formula, space group, case, theory, remark, result
TiSnS4, P2221, "Al substituting for Sn, 1 in 4", PBEsol+SOC, -, calculated largest Eg near the Fermi energy 1.013 eV; calculated E_LUMO − E_HOMO 0.368 eV
tetragonal Cu3PtTi8, P4/mmm, -, DFT-r2SCAN, -, density of states at the Fermi energy including spin-orbit interaction 0.43 per eV per atom; atomization energy per atom with SOC 4.76 eV/atom
orthorhombic La3NiZn3, Imm2, -, DFT-r2SCAN, -, volume 24.4 A^3/atom
orthorhombic CuTi5Zn4, Pmma, -, DFT-r2SCAN, -, 44 component of the elastic stiffness tensor in Voigt notation 30.3 GPa; 55 component of the elastic stiffness tensor in Voigt notation 41.7 GPa; 66 component of the elastic stiffness tensor in Voigt notation 64.9 GPa
monoclinic Ca2CrN2, C2/m, -, DFT-r2SCAN, -, density of states at the Fermi level 0.16 per eV per atom
AuCoO2, P63/mmc, "-2.25% uniaxial strain along [0001], other dimensions held", HISS+SOC, -, calculated band gap 1.66 eV
kyawthuite (bismuth antimonate), -, -, phonons at Γ and the response to a field (r²SCAN), -, static permittivity entered in the AMSET transport calculation 19.8; effective energy of the polar optical phonons 56 meV
orthorhombic Li6Po2Te, Immm, -, r²SCAN+D3(BJ)-ATM, -, hole effective mass mh* harmonically averaged over directions 0.428 m_0
hexagonal Ba3BiNa3Sb2, P-62m, [11-20]–[0001] shear strain: +2.4%, DFT-HSE06, -, calculated band gap 1.25 eV
Rh3Pt3Sn2, Pmmm, -, DFT-r2SCAN, -, density of states at the Fermi energy including spin-orbit interaction 0.57 per eV per atom
orthorhombic AlO4ScZn, Imma, -, DFT-r2SCAN, -, "m*h,a 1.3 m_0; hole eff. mass (c direction) 2.0 m_0; hole eff. mass (b direction) 4.5 m_0"
tetragonal AgCo4Ru5, P4/mmm, -, DFT-r2SCAN, doubtful, lowest optical-branch frequency at the BZ center (negative for an imaginary mode) 59.07 cm^-1
rhombohedral magnesium carbodiimide, R-3m, -, "r²SCAN, from the elastic constants", -, longitudinal sound velocity vl (polycrystalline average) 7.74 km s⁻¹; polycrystalline shear wave velocity vs 3.55 km s⁻¹; Debye temperature (TD) derived from the elastic tensor 453 K
tetragonal CdCu2F8, I422, -, DFT-r2SCAN, -, volume 12.8 A^3/atom
tetragonal As3CoIr4La2, P-4m2, -, DFT-r2SCAN, -, density of states at the Fermi energy including spin-orbit interaction 0.44 per eV per atom
orthorhombic AgNiPd4Sn2, Amm2, -, DFT-PBEsol, -, formation energy from the elements -0.36 eV/atom
tetragonal AuHf2Rh, P4/mmm, -, PET-OMAD-S (machine-learned potential), doubtful: it relaxed to a cell whose proportions differ from the given one's by over 8%, lowest optical-branch frequency at the BZ center (negative for an imaginary mode) 72.90 cm^-1
monoclinic C7H15NO4, P21, -, r²SCAN+rVV10, -, n-type DOS effective mass 20 m_0; effective density of states for electrons at T = 300 K 2.2e+21 cm⁻³; gap to the next-higher conduction band 0.00 eV; hole eff. mass 49 m_0; hole density-of-states effective mass 24 m_0; hole effective density of states (Nv) at 300 K 2.9e+21 cm⁻³
triclinic C16CrTa8Zr7, P-1, -, DFT-PBEsol, -, formation energy from the elements -0.75 eV/atom
cubic RbF (100)/orthorhombic BaSi2O5 (100) junction, -, -, r²SCAN+rVV10 with HSE06 band edges, -, valence band offset Ev(RbF) − Ev(BaSi2O5) -0.943 eV; conduction band offset Ec(RbF) − Ec(BaSi2O5) 0.118 eV
Cu2Al2SeSTe2, C2, -, PET-OMat-S (machine-learned potential), -, formation energy from the elements -0.49 eV/atom
olivine-type LiO4ScSi, -, T = 300 K, DFT-r2SCAN, -, κ_lat (a axis) 4.0 W/m·K; lattice thermal conductivity along the b axis 5.5 W/m·K; lattice thermal conductivity κl in the c direction 5.0 W/m·K
orthorhombic vanadyl arsenate, Pnma, n-type conduction, r²SCAN + spin-orbit coupling, "The electrons are so heavy that they may hop rather than move in bands, which the calculation assumes", Seebeck coefficient S at T = 900 K and doping concentration 1e+18 cm⁻³ -807 μV K⁻¹; Seebeck coefficient S at T = 900 K and doping concentration 1e+19 cm⁻³ -609 μV K⁻¹; Seebeck coefficient S at T = 900 K and doping concentration 1e+20 cm⁻³ -410 μV K⁻¹; Seebeck coefficient S at T = 900 K and doping concentration 1e+21 cm⁻³ -211 μV K⁻¹
LaNiAu, P21/c, -, DFT-r2SCAN, -, density of states at the Fermi level 0.59 per eV per atom
amorphous Be0.7Si0.3O1.3/GaN heterojunction, -, -, r²SCAN with hybrid band edges, a learned potential made the glass, valence band offset (barrier for holes) 1.67 eV
IrSiSe, P21/c, -, DFT-HSE06, -, calculated band gap 1.64 eV
triclinic In3Lu3Se4Te2, P1, -, DFT-r2SCAN, -, formation energy from the elements -1.31 eV/atom
1T-tantalum carbosulfide, P-3m1, -, r²SCAN+rVV10, -, modulus of elasticity in shear 52 GPa; elastic modulus 127 GPa
Ba3Ca2Si2N6, C2/c, Ca vacancy, DFT-HSE06, -, (-1/-2) charge transition level above the VBM 0.81 eV; (-1/-2) charge transition level below the CBM 1.83 eV
monoclinic AgCu2F8, P21/c, -, DFT-r2SCAN, -, energy offset ΔE to the next same-spin valence band 0.00 eV
rhombohedral Al6Si5, R-3c, +2% [0001] uniaxial strain, TPSS, -, volume 19.4 A^3/atom
orthorhombic CuGeScTe3, Cmcm, -, r²SCAN+rVV10, -, imaginary part of the interband dielectric function at 3 eV 15; imaginary part of the interband dielectric function at 5 eV 9.8